First-principles data

r2SCAN+rVV10 predicts that Ba3GeS5 (space group Pnma) has a Cv (T = 50 K) of 81.9 J/(mol K), a Cv (T = 100 K) of 146.7 J/(mol K), a Cv (T = 200 K) of 193.5 J/(mol K), a Cv (T = 298 K) of 208.8 J/(mol K), a Cv (T = 600 K) of 220.5 J/(mol K) and a Cv (T = 1000 K) of 223.2 J/(mol K).
DFT-r2SCAN gives F6PdTi (space group R-3) a Cv (T = 50 K) of 35.2 J/(mol K), a Cv (T = 100 K) of 83.2 J/(mol K), a Cv (T = 200 K) of 140.0 J/(mol K), a Cv (T = 298 K) of 165.6 J/(mol K), a Cv (T = 600 K) of 189.6 J/(mol K) and a Cv (T = 1000 K) of 196.0 J/(mol K).
r2SCAN+rVV10 predicts that Ag2GaInSe4 (space group I-4) has a Cv (T = 50 K) of 86.4 J/(mol K), a Cv (T = 100 K) of 144.8 J/(mol K), a Cv (T = 200 K) of 181.6 J/(mol K), a Cv (T = 298 K) of 191.2 J/(mol K), a Cv (T = 600 K) of 197.6 J/(mol K) and a Cv (T = 1000 K) of 198.4 J/(mol K).
DFT-r2SCAN gives BBaFO3Zn (space group P-6) a Cv (T = 50 K) of 32.9 J/(mol K), a Cv (T = 100 K) of 70.0 J/(mol K), a Cv (T = 200 K) of 107.8 J/(mol K), a Cv (T = 298 K) of 127.4 J/(mol K), a Cv (T = 600 K) of 155.4 J/(mol K) and a Cv (T = 1000 K) of 166.6 J/(mol K).